DFT results

monoclinic Zn₂HgMgTeSe₃ in Cm, (001) biaxial strain, ε = -3%
functional: r²SCAN
reciprocal of the direction-averaged inverse hole effective mass: 0.277 m0
strain energy E_s: 9.234 meV atom⁻¹
average in-plane stress (tensile positive): -1.878 GPa

rhombohedral MoY₃Na₄O₈ in R3̄m
functional: r²SCAN+U
magnetic moment per atom: 0.00 μ_B/atom

tetragonal NbPtMgO₆ in P4₂nm
functional: r²SCAN
DOS(E_F) (with SOC): 0.48 per eV per atom
cohesive energy per atom with spin-orbit coupling (SOC): 5.34 eV atom⁻¹

orthorhombic Ni₂CoGe₂ in Pnma
functional: r²SCAN
atomic volume: 12.5 Å³/atom

trigonal MnNi₂Ac₃O₉ in P3̄m1
functional: r²SCAN+U
on-site magnetic moment m_Ni: 1.44 μB
on-site magnetic moment m_Mn: 2.81 μB

CaTiSe3 in P63/mmc
functional: r²SCAN+rVV10
reflectivity at 450 nm: 30 %
reflectivity at 550 nm: 27 %
reflectivity at 633 nm: 33 %
reflectivity at 650 nm: 34 %

TlSnTe2 in P-3m1, (10-11) surface
functional: r²SCAN+rVV10
surface energy γ: 0.38 J m⁻²

trigonal GaNaSe₂ in P3̄m1
functional: GGA-PBEsol
Debye temperature from elastic wave velocities: 263.1 K